Simulation summary

Mn$_{2}$OF$_{2}$ (Cc, monoclinic) by r2SCAN+U -> energy change from FM to the most stable non-FM ordering -62 meV per magnetic atom
Y3CI3 (P-31m) by DFT (r2SCAN) -> energy change from FM to the most stable non-FM ordering 7 meV per magnetic atom
Sr$_{4}$Fe$_{4}$O$_{11}$ (P4/mmm, tetragonal) by r2SCAN+U -> energy change from FM to the most stable non-FM ordering -128 meV per magnetic atom